- RuCoSc4 (P4/mmm): DFT-r2SCAN heat of formation -0.36 eV per atom
- AlInSrTe4 (P4/nbm), conduction electrons: r2SCAN + spin-orbit coupling (remark: The undoped crystal's own electrons and holes change the coefficient by 10 μV/K or more up to 10¹⁸ per cm³ at 900 K, and the second set's often at heavier doping and lower temperature too. Those values hang on the gap, and on giving electrons and holes the same relaxation time. r2SCAN usually makes a gap too narrow. HSE06 gives these bands a gap of 1.27 eV) maximum S²σ/τ at 300 K 5.1 ×10¹⁰ W/(m K² s), maximum S²σ/τ at 600 K 17 ×10¹⁰ W/(m K² s), maximum S²σ/τ at 900 K 30 ×10¹⁰ W/(m K² s)